First-principles data

[r2SCAN] tetragonal GaSnO2F (P4mm, No. 99): Pugh's ratio B/G = 1.64, P-wave velocity VP = 4.36 km/s, transverse speed of sound = 2.53 km/s, mean sound speed = 2.80 km/s, T_Debye = 349 K, κph,min = 0.91 W/m·K
[r2SCAN] cubic TiFeRhSn (F-43m, No. 216) (remark: metallic, and in good metals electrons carry most of the heat): Pugh's ratio B/G = 2.36, P-wave velocity VP = 5.43 km/s, transverse speed of sound = 2.83 km/s, mean sound speed = 3.17 km/s, T_Debye = 382 K, κph,min = 1.0 W/m·K
[r2SCAN] orthorhombic Ca2PtZn5 (Cmcm, No. 63) (remark: metallic, and in good metals electrons carry most of the heat): Pugh's ratio B/G = 3.13, P-wave velocity VP = 3.82 km/s, transverse speed of sound = 1.81 km/s, mean sound speed = 2.04 km/s, T_Debye = 227 K, κph,min = 0.58 W/m·K
[r2SCAN] hexagonal Sr5V3O13 (P63/m, No. 176): Pugh's ratio B/G = 2.31, P-wave velocity VP = 5.36 km/s, transverse speed of sound = 2.81 km/s, mean sound speed = 3.14 km/s, T_Debye = 375 K, κph,min = 0.98 W/m·K
[r2SCAN] cubic ZrCuAgZn (F-43m, No. 216) (remark: metallic, and in good metals electrons carry most of the heat): Pugh's ratio B/G = 2.56, P-wave velocity VP = 4.76 km/s, transverse speed of sound = 2.41 km/s, mean sound speed = 2.70 km/s, T_Debye = 320 K, κph,min = 0.84 W/m·K
[r2SCAN] AgBiOSe (P4/nmm): Pugh's ratio B/G = 2.43, P-wave velocity VP = 3.73 km/s, transverse speed of sound = 1.92 km/s, mean sound speed = 2.15 km/s, T_Debye = 240 K, κph,min = 0.59 W/m·K
[r2SCAN] hexagonal Ti4C2SbS (P-6m2, No. 187) (remark: metallic, and in good metals electrons carry most of the heat): Pugh's ratio B/G = 1.75, P-wave velocity VP = 7.17 km/s, transverse speed of sound = 4.08 km/s, mean sound speed = 4.54 km/s, T_Debye = 565 K, κph,min = 1.5 W/m·K
[r2SCAN+U] rhombohedral barium hexafluoronickelate(IV) (BaNiF6) (R-3m, No. 166): Pugh's ratio B/G = 2.46, P-wave velocity VP = 4.12 km/s, transverse speed of sound = 2.11 km/s, mean sound speed = 2.37 km/s, T_Debye = 295 K, κph,min = 0.81 W/m·K
[r2SCAN] tetragonal PdAu8 (I4/mmm, No. 139) (remark: metallic, and in good metals electrons carry most of the heat): Pugh's ratio B/G = 6.19, P-wave velocity VP = 3.27 km/s, transverse speed of sound = 1.19 km/s, mean sound speed = 1.35 km/s, T_Debye = 156 K, κph,min = 0.47 W/m·K
[r2SCAN] monoclinic LaSbF8 (P21/m, No. 11): Pugh's ratio B/G = 2.30, P-wave velocity VP = 3.37 km/s, transverse speed of sound = 1.77 km/s, mean sound speed = 1.98 km/s, T_Debye = 237 K, κph,min = 0.62 W/m·K
[r2SCAN] orthorhombic La2RhCuZn4 (Amm2, No. 38) (remark: metallic, and in good metals electrons carry most of the heat): Pugh's ratio B/G = 2.99, P-wave velocity VP = 3.78 km/s, transverse speed of sound = 1.82 km/s, mean sound speed = 2.04 km/s, T_Debye = 227 K, κph,min = 0.57 W/m·K
[r2SCAN] tetragonal La3ZnN3 (P4/mmm, No. 123) (remark: metallic, and in good metals electrons carry most of the heat): Pugh's ratio B/G = 1.81, P-wave velocity VP = 5.37 km/s, transverse speed of sound = 3.03 km/s, mean sound speed = 3.37 km/s, T_Debye = 381 K, κph,min = 0.92 W/m·K